First-principles data

A vacancy of Sc next to interstitial H in cubic Sc2O3 (Ia-3) was studied in HSE06 (remark: the host may rearrange around v_Sc–H_i(+2); the host may rearrange around v_Sc–H_i(+1)), where its transition level above valence band (+2/+1) equals 0.64 eV and its transition level below conduction band (+2/+1) equals 5.06 eV.

InGa₃PAs₃ (No. 156) was studied in LDA, where its calculated gap between filled and empty levels equals 0.000 eV.

Na2Tl2Se5S (Cm) was studied in LDA, where its electron effective mass equals 0.26 electron masses.

Within MACE-MPA-0 (machine-learned potential), MnAl6 (Cmcm) (+3.6% shear strain between [001] and [100]) is found to have an energy relative to the unstrained cell of 2.026 meV/atom and a shear stress of 1.210 GPa.

Within HSE06, the (110) face of HfAuIn (No. 139) (4.8 Å thick film) (remark: doubtful: it includes the strain energy of another functional's geometry) is found to have a surface energy of 1.22 J/m².

The (110) face of ScZrPtPd (No. 216) (7.0 Å thick film) was studied in WC, where its density of states within about 0.2 eV of the Fermi level equals 0.693 states/eV per atom.

The (0001) surface of Sc9Ga3O2 (P-3m1) (ending in Sc3Ga over O) was studied in r2SCAN, where its tensile surface stress averaged over directions equals 1.6 N/m.

ZnCd₂S₂Se (No. 44) was studied in PBEsol, where its lowest optical phonon at the zone centre (negative if imaginary) equals 47.60 cm⁻¹.